Simulation summary

r2SCAN predicts that Zr₃Fe (space group #12) has a single-crystal elastic constant C44 of 36.8 GPa, a single-crystal elastic constant C55 of 25.5 GPa, a single-crystal elastic constant C66 of 36.8 GPa, a single-crystal elastic constant C15 of -0.9 GPa, a single-crystal elastic constant C25 of 2.6 GPa and a single-crystal elastic constant C35 of -0.4 GPa.